Calculated properties

* orthorhombic Ca3AsN (space group #62): r2SCAN N rms vibrational amplitude per axis at 0 K 5.7 pm, N rms vibrational amplitude per axis at 300 K 8.0 pm, Ca rms vibrational amplitude per axis at 0 K 5.4 pm, Ca rms vibrational amplitude per axis at 300 K 11.2 pm, As rms vibrational amplitude per axis at 0 K 4.7 pm, As rms vibrational amplitude per axis at 300 K 10.4 pm